Calculated properties

We ran r²SCAN on Rh2CoGa (space group Fm-3m) and found that its magnetisation is 0.66 T. When C18H14N2O4Zn (space group C2/c) is calculated with r2SCAN+rVV10, the electron density of states mass is 6.7 m_e, the effective density of conduction states at 300 K is 4.4e+20 per cm³, the distance to the next conduction band is 0.00 eV, the hole mass is 14 m_e, the hole density of states mass is 15 m_e and the effective density of valence states at 300 K is 1.4e+21 per cm³.